NaAlSnTeSe3 (P1), under 2 GPa pressure by PET-OMat-S (machine-learned potential) => V/N 29.6 Å3/atom
NdFe12B6 (R-3m) by r²SCAN => EFG tensor eigenvalue Vzz for B 0.89 ×10²¹ V/m², asymmetry parameter η of the B EFG tensor 0.49, unsigned quadrupole coupling constant (QCC) of B 0.878 MHz, highest NQR transition frequency for B 0.456 MHz
Sr2Ni4SbAs3 (P-4m2) by r²SCAN => mean Bader atomic volume of strontium 17.3 Å3, mean Bader atomic volume of nickel 14.5 Å3, mean Bader atomic volume of antimony 22.6 Å3, mean Bader atomic volume of arsenic 21.7 Å3
vanadium platinum silicide (VPtSi) (Pnma) by r²SCAN => E_form -0.79 eV/atom
holmium cobalt boride (HoCo3B2) (P6/mmm) by r²SCAN (remark: The state that began with all its spins parallel has moments of quite other sizes, and lies 16 meV per spin above this order in r2SCAN, which is far less than in the model. So its spins don't follow the model, and none of these values can be relied on) => site-averaged Co spin moment (incl. induced contributions) 0.41 μB
monoclinic HfSe3 (001)/cubic CdTe (110) interface by r2SCAN+rVV10 => work of separation 0.214 J m⁻², minimum interfacial distance 3.79 Å, interface dipole potential -0.122 eV
Ba2Si2Te5 (Pna21) by r2SCAN+rVV10 => mean Bader atomic volume of barium 28.4 Å3, mean Bader atomic volume of silicon 16.8 Å3, mean Bader atomic volume of tellurium 42.6 Å3
AgIn5Te4Se4 (P-42m) by r2SCAN+rVV10 => V/N 31.6 Å3/atom
CuAlTeS (I212121) by r2SCAN+SOC (remark: The undoped crystal's own electrons and holes change the coefficient by 10 μV/K or more up to 10¹⁸ per cm³ at 900 K, and the second set's often at heavier doping and lower temperature too. Those values hang on the gap, and on giving electrons and holes the same relaxation time. r2SCAN usually makes a gap too narrow. HSE06 gives these bands a gap of 1.65 eV) => intrinsic carrier concentration at 600 K 7.4e+14 cm⁻³, intrinsic carrier concentration at 900 K 6.8e+16 cm⁻³
zircon-type NbBO4 (100)/cubic ZrO2 (111) stack by r2SCAN+rVV10 with HSE06 band edges => VBM of NbBO4 relative to ZrO2 -0.20 eV, CBM of NbBO4 relative to ZrO2 -0.89 eV
holmium oxide chloride (HoOCl) (P4/nmm), temp. 600 K by r²SCAN => median group velocity vg of the heat carriers in the most thermally resistive direction 1.4 km/s, median τ of heat-carrying phonons along the direction of lowest κ 1.4 ps
12442-type KCa2Fe4As4F2 by r²SCAN (remark: metallic, and in good metals electrons carry most of the heat) => ratio of bulk to shear moduli (K/G) 1.70, vl 4.43 km/s, transverse wave speed cT 2.55 km/s, mean sound velocity vm 2.83 km/s, Debye temperature θD 319 K, minimum lattice thermal conductivity κ_min 0.76 W/m-K
rubidium thallium selenide (RbTlSe5) (Cm) by r2SCAN+rVV10 => DOS-weighted average of E − E_VBM over occupied Se 4p states -2.94 eV
Hf2Zr3Rh2 (C2/m) by r²SCAN => worst-axis ρ0λ 18.2 ×10⁻¹⁶ Ω m²
lutetium sesquioxide (Lu2O3) (Ia-3), Ce-on-Lu substitution, Wyckoff site 8a, x = 0, y = 0, z = 0 by r2SCAN with HSE06 band edges => ZPL energy for hole capture by the 0 charge state 3.31 eV, relaxation energy E_rel (hole capture, initial charge 0) 1.00 eV, average phonon energy for hole capture in charge state 0 61 meV, lower bound on the HR factor for hole capture at charge 0 16.4, classical hole capture barrier from the configuration coordinate diagram (initial charge 0) 1.32 eV, PL peak position for radiative hole capture by the 0 charge state 2.30 eV
Ti6AuZn5 intermetallic (Cmmm) by r²SCAN => Ti 3d orbital occupancy per atom 3.1, barycentre of the filled part of the Ti 3d band referenced to the Fermi energy -1.47 eV, Au 5d orbital occupancy per atom 9.5, barycentre of the filled part of the Au 5d band referenced to the Fermi energy -5.37 eV, Zn 3d orbital occupancy per atom 9.9, barycentre of the filled part of the Zn 3d band referenced to the Fermi energy -7.24 eV